Calculations on Cs₂BiSbTe₄ in No. 12 with PET-MAD-S 1.6 (machine-learned potential) yield a unit-cell volume of 652.1 Å³, a number of formula units Z of 2 and a volume per atom of 40.76 Å³.

With PBEsol, we obtain for In₂AlSb₃ in No. 156 a unit-cell volume (Z = 1) of 196.6 Å³.

Calculations on BaSiTe₃ in No. 12 with HSE06 yield a unit-cell volume (20 atoms) of 732.1 Å³.

With r2SCAN+rVV10, we obtain for CaAgCl₃ in No. 167 a unit-cell volume (hexagonal axes) of 769.2 Å³, a number of formula units Z of 6 and a volume per atom of 25.64 Å³.